Calculated properties

When rhombohedral Li<sub>8</sub>ThO<sub>6</sub> (space group R-3) is calculated with DFT-r2SCAN, the enthalpy of formation is -2.37 eV atom⁻¹.
When tetragonal WFe<sub>2</sub>Rh<sub>5</sub> (space group I4/mmm) is calculated with DFT-r2SCAN (remark: metallic, and in good metals electrons carry most of the heat), the ratio of bulk modulus to shear modulus is 1.97, the speed of sound (longitudinal) is 5.88 km/s, the speed of sound (transverse waves) is 3.24 km/s, the average sound velocity is 3.61 km/s, the θ<sub>Debye</sub> is 450 K and the minimal lattice thermal conductivity (k<sub>min</sub>) is 1.2 W/mK.
We ran r²SCAN+rVV10 on orthorhombic RbFeS<sub>2</sub> (0 0 1) (space group Immm) (outermost layer Rb, subsurface S, from the bulk band edges) and found that its surface electron affinity is 2.83 eV.
We ran DFT-HSE06 on magnesium incorporated on the indium sublattice in rhombohedral In<sub>6</sub>WO<sub>12</sub> (space group R-3) (remark: further charges may be stable) and found that its charge-state transition level (+2/+1) referenced to the VBM is 1.20 eV, its charge-state transition level (+2/+1) under the CBM is 2.56 eV, its charge-state transition level (+1/-1) referenced to the VBM is 1.39 eV and its charge-state transition level (+1/-1) under the CBM is 2.37 eV.
When electrons in ScPSe2S2 (space group P-1) is calculated with HSE06 + SOC, the maximum PF/τ at 300 K is 6.7 ×10¹⁰ W/(m K² s), the maximum PF/τ at 600 K is 14 ×10¹⁰ W/(m K² s) and the maximum PF/τ at 900 K is 20 ×10¹⁰ W/(m K² s).
We ran DFT-r2SCAN on a neutral Y-on-Pd antisite in Y2PdAuAl4 (space group Amm2) (32-atom cell) and found that its mean outward relaxation of the nearest neighbours around the defect is 0.185 Å and its maximum change in position of a host atom is 0.372 Å.
We ran DFT-HSE06 on orthorhombic Ba<sub>2</sub>Au<sub>3</sub>Si (space group Pmm2) and found that its calculated energy gap is 0.00 eV.
We ran r²SCAN+D3 on trigonal caesium hexafluorohafnate (Cs<sub>2</sub>HfF<sub>6</sub>) (space group P-3m1) (remark: without LO-TO splitting) and found that its top zone-centre optical mode is 584 cm⁻¹.